r2SCAN+D3(BJ) run on Hf₃TeSe (Cmcm) finished: mean bond length at the Se site for 5-fold coordination = 2.750 Å